Compound, Symmetry, Theory, Result, experiment
ordered Mg0.75Zn0.25O, "P4/mmm, no. 123", DFT-PBEsol, volume per atom 9.4 Å³ per atom, -
AlAs2K2Na, "Ibam, no. 72", r2SCAN+rVV10, G-modulus 16.8 GPa; E-modulus 41.8 GPa; lateral contraction ratio ν 0.24; density 2.89 g/cc; bulk modulus under hydrostatic loading 26.8 GPa; elastic anisotropy index Aᵁ 0.53, "density = 2.85 g/cm³ (orthorhombic, X-ray density)"
MoS6SnW, "Cm, no. 8", r2SCAN+D3(BJ), softest optical mode frequency at q = 0 (negative if unstable) 44.05 cm-1, -
Mg2In3Ga, Pmm2, DFT-r2SCAN, In 5s orbital occupancy per atom 1.3; centroid of the occupied In 5s PDOS (EF = 0) -5.25 eV; In 5p orbital occupancy per atom 2.3; centroid of the occupied In 5p PDOS (EF = 0) -3.10 eV; Ga 4s orbital occupancy per atom 1.4; centroid of the occupied Ga 4s PDOS (EF = 0) -5.93 eV, -